First-principles data

According to r²SCAN+rVV10, Ta(110) on LiTaO3(11−20) (lithium niobate structure) (remark: this method failed a lab check: a work of adhesion's change between two substrates) has a contact angle of 96.5 degrees.
At the r²SCAN+rVV10 level, the Ru (0001)/rock salt-type TaN (001) interface shows a contact angle of 74 degrees and a spacing of 2.18 Å.